{"compound": "AuIn2Te", "space_group": "No. 31", "method": "r2SCAN+rVV10", "L*": 81, "CIELAB red-green coordinate a*": -3, "CIE 1976 b* coordinate": 1, "C* (CIELAB color)": 3}
{"compound": "4H-silicon carbide", "space_group": "No. 186", "system": "pair made of carbon on the silicon site and an aluminum substitutional on silicon", "method": "r²SCAN", "acceptor level (0/-) above Ev [eV]": 0.16}